{"formula": "Li2VF6 (lithium vanadium fluoride)", "sg": "P42/mnm, No. 136", "xc": "r²SCAN+U and HSE06", "electronic permittivity": 2.35, "ionic permittivity": 5.73, "refractive index": 1.53, "birefringence": 0.015, "reflectance below the gap": 0.044, "electronic polarisability [Å³ per formula unit]": 6.90}
{"formula": "Ba4TiSb4 (barium titanium antimonide)", "sg": "P42/nmc, No. 137", "case": "point defect O_{Sb}", "xc": "r²SCAN+rVV10 with HSE06 band edges", "zero phonon line (hole capture at charge 0) [eV]": 0.93, "relaxation energy (hole capture at charge 0) [eV]": 0.13, "mean phonon energy (hole capture at charge 0) [meV]": 21, "lower bound on the Huang Rhys factor (hole capture at charge 0)": 5.9, "classical barrier to nonradiative capture (hole capture at charge 0) [eV]": 1.29, "emission peak if radiative (hole capture at charge 0) [eV]": 0.81}
{"formula": "an amorphous solid of 80.0% TeO2, 15.0% Li2O, 5.0% Nb2O5 by moles", "xc": "r²SCAN+rVV10", "remark": "a learned potential made the glass", "density [g/cm³]": 5.03}
{"formula": "SrPtAs2 (strontium platinum arsenide)", "sg": "Cmcm, No. 63", "xc": "r²SCAN", "width of hyperbolic range [eV]": 0.00, "mean interband ε2 from 800 to 2500 nm": 28}